DFT results

Task: estimate the r2SCAN+U result for Ni₂PO₄F (I4₁/amd).
Answer: lead of parallel spins over the best other order -10 meV per magnetic atom

Task: estimate the r2SCAN+rVV10 result for Au₄RbTe₂ (P3̄m1).
Answer: density 9.47 g/cm³, energy above competing phases 145 meV/atom, cohesive energy 3.21 eV/atom and states at Fermi level 0.52 per eV per atom